| formula | symmetry | method | result |
|---|---|---|---|
| K5H3Br2 | #12 | r²SCAN+rVV10 | electron mass (at 16° from a) 0.46 m_e; electron mass (along b) 0.61 m_e; electron mass (at 16° from the normal to the ab plane) 1.4 m_e |
| K3V2Cl7 | #139 | r²SCAN+U+rVV10 | electron mass (in the ab plane) 0.95 m_e |
| SrPd(PO4)2 | #15 | DFT-r2SCAN | electron mass (along b) 1.1 m_e; electron mass (at 16° from the normal to the ab plane) 4.7 m_e; electron mass (at 16° from a) 20 m_e |
| NiBr2F8 | P-1 | r²SCAN+rVV10 | electron mass (at 7° from c) 6.4 m_e; electron mass (at 15° from [11−1]) 12 m_e; electron mass (at 13° from [1−10]) 29 m_e |